r2SCAN run on LiSc4Ni3 (space group I4/mmm) finished: spin polarisation of the current, negative for the minority spin = 0.00 %, lowest plasma frequency of any direction = 2.68 eV, highest plasma frequency of any direction = 4.13 eV, resistivity times mean free path = 13.6 10⁻¹⁶ Ω m², resistivity times mean free path, along the best axis = 11.5 10⁻¹⁶ Ω m², resistivity times mean free path, along the worst axis = 22.0 10⁻¹⁶ Ω m²
r2SCAN run on film of V2C on 6H-SiC(000-1) finished: interface energy = 2.67 J/m²